Calculated properties

Co2Fe (P-3m1) was studied in DFT (LDA), where its total magnetic moment equals 4.93 μB per formula unit.
Within r2SCAN+rVV10, Np3Tl3GeS8 (R-3m) is found to have a total magnetic moment of 10.00 μB per formula unit.
Ir3Ti2La (P6/mmm) was studied in DFT-r2SCAN, where its total magnetic moment equals 0.00 μB per formula unit.
Ba2MgB2O6 (R-3m) was studied in DFT-HSE06, where its total magnetic moment equals 0.00 μB per formula unit.
KBC7 (P-6m2) was studied in r2SCAN+rVV10, where its total magnetic moment equals 0.00 μB per formula unit.
Co9La2Ca (R-3m) was studied in DFT-r2SCAN, where its total magnetic moment equals 12.41 μB per formula unit.
Within DFT-PBEsol, Cu4MnS5 (I-4) (remark: other calculations of this phase find no net moment) is found to have a total magnetic moment of 1.04 μB per formula unit.
ferberite (WFeO4) (P2/c) was studied in BEEF-vdW (remark: other calculations of this phase find no net moment), where its total magnetic moment equals 4.00 μB per formula unit.
TaSe2 (P-6m2) was studied in r2SCAN+rVV10 (remark: the magnetic order is undecided), where its total magnetic moment equals 0.8 μB per formula unit.
Within DFT-r2SCAN, SrCa2Cr2O7 (Cmcm) is found to have a total magnetic moment of 0.00 μB per formula unit.
Within DFT-r2SCAN, GaCu3 (Pm-3m) is found to have a total magnetic moment of 0.00 μB per formula unit.
Zr18GaZn16N36 (P3m1) was studied in DFT-r2SCAN, where its total magnetic moment equals 0.00 μB per formula unit.